Task: estimate the DFT (r2SCAN) result for the 151Eu Mössbauer effect in V₂Eu₂O₇ (C2/m).
Answer: Eu Mössbauer isomer shift with respect to EuF₃ -8.4 mm/s

Task: estimate the r2SCAN+rVV10 result for the 151Eu Mössbauer effect in Eu₂CsCl₅ (I4/mcm).
Answer: Eu Mössbauer isomer shift with respect to EuF₃ -13.9 mm/s, Eu quadrupole interaction eQV_zz -3.57 mm/s, V_zz at the Eu nucleus -2.84 ×10²¹ V/m² and EFG asymmetry parameter η at the Eu site 0.53